Calculated properties

Formula & Space group & Case & Theory & Remark & Result \\
\hline
CrCoLi$_2$O$_4$ & R$\bar{3}$m & - & r²SCAN+U & - & maximum atomic magnetic moment μ$_{max}$ 2.39 μ_B; saturation magnetization 0.00 T; energy by which FM order is favored over the best competing order -75 meV per magnetic atom \\
defect chalcopyrite Ga$_2$MgSe$_4$ & - & - & r²SCAN+rVV10 and r²SCAN & - & elastic tensor component C$_{16}$ 1.7 GPa \\
ScAl$_3$N$_4$ (010) [wurtzite (11-20)] on a SiGe (110) substrate & - & - & r²SCAN+rVV10 & - & work of separation per unit area 2.16 J/m²; minimum atom–atom distance between film and substrate 1.75 Å; interface dipole -1.98 eV \\
NiCuRb$_2$Cl$_6$ & I4/mmm & - & r²SCAN+U & - & V/N 23.9 Å³ per atom \\
AlFe$_2$Er & Pmma & - & r²SCAN & - & spectral bandwidth of optical hyperbolicity 0.00 eV; chroma C* 0.0; lightness index L* 78; a* value 0.00; b* 0.0; minimum plasma energy over polarizations 3.01 eV \\
NpSe & Fm-3m & - & r²SCAN+rVV10 & - & number of electrons in occupied 6d states per Np atom 2.3; number of electrons in occupied 5f states per Np atom 4.3; centre of gravity of the occupied Np 5f states with respect to the Fermi energy -1.31 eV; number of electrons in occupied 4p states per Se atom 4.3; centre of gravity of the occupied Se 4p states with respect to the Fermi energy -4.82 eV \\
WU$_3$N$_8$ & Pm$\bar{3}$m & - & r²SCAN & - & V/N 11.5 Å³ per atom \\
C$_6$H$_8$KN$_5$O$_2$ & C2/c & - & r²SCAN+rVV10 & - & E$_{hull}$ 199 meV atom⁻¹; atomisation energy per atom 4.66 eV/atom; ρ 1.58 g/cc \\
a-Ta$_2$O$_5$-ZrO$_2$ (molar ratio 55:45) & - & - & r²SCAN+rVV10 & a learned potential made the glass & isochoric specific heat capacity from harmonic phonons at 100 K 0.137 kJ/(kg K); isochoric specific heat capacity from harmonic phonons at 150 K 0.203 kJ/(kg K); isochoric specific heat capacity from harmonic phonons at 200 K 0.255 kJ/(kg K); isochoric specific heat capacity from harmonic phonons at 250 K 0.293 kJ/(kg K); isochoric specific heat capacity from harmonic phonons at 300 K 0.322 kJ/(kg K); isochoric specific heat capacity from harmonic phonons at 400 K 0.361 kJ/(kg K) \\
AuNaS$_2$O$_8$ & P2$_1$/c & neutral oxygen vacancy defect ($\mathrm{v_{O}}$) (site 2 of 4), 48-atom cell & HSEsol & - & calculated HOMO-LUMO gap 3.071 eV \\
Sn$_2$CuCoZr$_2$ & I$\bar{4}$2d & (110) surface & RPBE & on (110), C next to Zr, H to Co and Zr & DFT-RPBE CH$_4$ dissociation barrier starting from the gas-phase molecule 0.574 eV; E$_{TS}$ for CH$_4$ dissociation in RPBE 0.57 eV \\
Y2MgNi2 & Cmmm & - & r²SCAN & - & small-sphere absorption in water over the 400–700 nm range 21 μm²/μm³; small-sphere absorption in water over the 700–1350 nm range 5.6 μm²/μm³ \\